Computed values

DFT-r2SCAN run on La2YAg (space group P4mm) finished: ωp = 2.96 eV, square root of the mean-square Fermi velocity = 3.43 ×10⁵ m/s, product of resistivity and mean free path = 20.7 ×10⁻¹⁶ Ω m², ħω_p,min = 1.01 eV, Drude plasma energy (maximum over directions) = 3.55 eV, product of resistivity and electron mean free path along the most favourable axis = 14.5 ×10⁻¹⁶ Ω m²
DFT-r2SCAN run on La4PdN (space group C2/c) finished: ωp = 2.13 eV, square root of the mean-square Fermi velocity = 2.24 ×10⁵ m/s, product of resistivity and mean free path = 26.3 ×10⁻¹⁶ Ω m², ħω_p,min = 1.98 eV, Drude plasma energy (maximum over directions) = 2.41 eV, product of resistivity and electron mean free path along the most favourable axis = 20.5 ×10⁻¹⁶ Ω m²
DFT-r2SCAN run on Nb2Cr4Al3C3 (space group C2/c) finished: ωp = 1.68 eV, square root of the mean-square Fermi velocity = 2.16 ×10⁵ m/s, product of resistivity and mean free path = 41.4 ×10⁻¹⁶ Ω m², ħω_p,min = 1.03 eV, Drude plasma energy (maximum over directions) = 2.09 eV, product of resistivity and electron mean free path along the most favourable axis = 28.4 ×10⁻¹⁶ Ω m²
DFT-r2SCAN run on Ru2ZrAl (space group P4/mmm) finished: ωp = 5.23 eV, square root of the mean-square Fermi velocity = 5.67 ×10⁵ m/s, product of resistivity and mean free path = 11.0 ×10⁻¹⁶ Ω m², ħω_p,min = 4.72 eV, Drude plasma energy (maximum over directions) = 6.11 eV, product of resistivity and electron mean free path along the most favourable axis = 8.66 ×10⁻¹⁶ Ω m²
DFT-r2SCAN run on Sc6Fe2Ag (space group Immm) finished: ωp = 1.74 eV, square root of the mean-square Fermi velocity = 1.51 ×10⁵ m/s, product of resistivity and mean free path = 27.6 ×10⁻¹⁶ Ω m², ħω_p,min = 1.62 eV, Drude plasma energy (maximum over directions) = 1.94 eV, product of resistivity and electron mean free path along the most favourable axis = 20.6 ×10⁻¹⁶ Ω m²
DFT-r2SCAN run on MoFeSi (space group Pnma) finished: ωp = 2.02 eV, square root of the mean-square Fermi velocity = 1.98 ×10⁵ m/s, product of resistivity and mean free path = 25.4 ×10⁻¹⁶ Ω m², ħω_p,min = 1.28 eV, Drude plasma energy (maximum over directions) = 2.65 eV, product of resistivity and electron mean free path along the most favourable axis = 15.1 ×10⁻¹⁶ Ω m²
r2SCAN+rVV10 run on Sr2InBiAs (space group P21/m) finished: ωp = 4.06 eV, square root of the mean-square Fermi velocity = 10.3 ×10⁵ m/s, product of resistivity and mean free path = 31.8 ×10⁻¹⁶ Ω m², ħω_p,min = 0.65 eV, Drude plasma energy (maximum over directions) = 5.32 eV, product of resistivity and electron mean free path along the most favourable axis = 19.0 ×10⁻¹⁶ Ω m²
DFT-r2SCAN run on Ti6Fe5Ir (space group Cmmm) finished: ωp = 3.86 eV, square root of the mean-square Fermi velocity = 4.15 ×10⁵ m/s, product of resistivity and mean free path = 14.8 ×10⁻¹⁶ Ω m², ħω_p,min = 3.76 eV, Drude plasma energy (maximum over directions) = 3.99 eV, product of resistivity and electron mean free path along the most favourable axis = 14.0 ×10⁻¹⁶ Ω m²